Calculated properties

Ge2 Nb1 Ta2(1 0 0) surface [P4/mbm, tetragonal], 3.4 Å film | r²SCAN | work function 4.41 eV
MnFeAl2 [I4/mmm], (112) surface, ending in MnFeAl2 over MnFeAl2 | r²SCAN | work function 4.62 eV
LuGa3 [Pm-3m], (111) surface | PBEsol | work function 4.17 eV
Y6AuS5 [C2/m], (131) surface, ending in Y6AuS5 over Y6AuS5 | r²SCAN | work function 2.66 eV
Se4 Ti3(0 0 1) surface [C2/m, monoclinic], terminated by a half-occupied layer of Se, with a half-occupied layer of Ti, a half-occupied layer of Se and Ti beneath | r²SCAN | work function 4.46 eV
Ag3 Sn1(0 1 0) surface [Imm2, orthorhombic], AgSn-terminated, with Ag beneath | r²SCAN | work function 4.28 eV
D8m pentamolybdenum trisilicide(2 1 1) surface | r²SCAN | work function 4.56 eV
L10 PdAg(1 1 0) surface | r²SCAN+rVV10 | work function 4.85 eV
Ca1 Ir1 Sn1, slab cut parallel to the (100) plane, about 11 Å thick (on the ordered crystal's own axes), with Mg for the outermost Ca | PBEsol | work function 4.24 eV
C1 Hf5 N4(1 0 0) surface [C2/m, monoclinic], 13.9 Å film | r²SCAN | work function 3.94 eV
Al2 Ge2 La1(0001) surface [P-3m1, trigonal], Al-terminated, with Ge beneath | r²SCAN | work function 4.26 eV
B8 Hf1 Ho2 Sc1(11-28) surface [P6/mmm, hexagonal] | PBEsol | work function 3.51 eV
Se1 Ti2(1 0 0) surface [C2/m, monoclinic], 6.9 Å film | PBEsol | work function 4.13 eV
La16 Ni8 O33(1 0 1) surface [I-4, tetragonal], O-terminated, with Ni₄O₄, O and O beneath | r²SCAN | work function 4.75 eV
ordered LaSe₀.₇₅S₀.₂₅(1 1 0) surface [Cmmm, orthorhombic], terminated by a half-occupied layer of Se, with 2 La beneath | r²SCAN+rVV10 | work function 4.10 eV
NdCoC2 [Cc], (110) surface, ending in Nd over Co | r²SCAN | work function 2.57 eV
Co2 Hf1 Pa1(0 1 2) surface [P2₁/m, monoclinic], no spin | r²SCAN | work function 3.77 eV
Mg1 Zr8(2 2 1) surface [Cmcm, orthorhombic] | r²SCAN | work function 3.46 eV
Hf5Si3N [P63/mcm], (0001) surface, ending in 2 Hf (out of Hf2N) over Hf3Si3 | r²SCAN | work function 2.85 eV
Ti5PtZn2 [I4/mmm], (100) surface, 7.6 Å film | PBEsol | work function 4.06 eV
H4 Li1 Pd3(0 1 0) surface [Pbam, orthorhombic] | PBEsol | work function 4.14 eV
Heusler HoPd₂Sn(1 0 0) surface, terminated by a half-occupied layer of Pd, with HoSn beneath | r²SCAN | work function 4.09 eV
Cu7 Ge1(1 1 1) surface [Fm-3m, cubic], terminated by 4 Cu, with Cu₃Ge beneath | r²SCAN | work function 4.96 eV
Ag8 Ni1(1 1 0) surface [I4/mmm, tetragonal], 18.0 Å film | LDA | work function 4.59 eV